* monoclinic Y8Cu2S in C2/m, No. 12: DFT-r2SCAN elastic constant (C44) 42.3 GPa, elastic constant (C55) 17.8 GPa, elastic constant (C66) 25.8 GPa, elastic constant (C15) 0.4 GPa, elastic constant (C25) -1.4 GPa, elastic constant (C35) -1.5 GPa
* triclinic Fe3TiO6 in P1, No. 1: r2SCAN+U elastic constant (C24) -3.9 GPa, elastic constant (C25) -2.9 GPa, elastic constant (C26) -6.8 GPa, elastic constant (C34) -7.5 GPa, elastic constant (C35) 10.1 GPa, elastic constant (C36) 0.5 GPa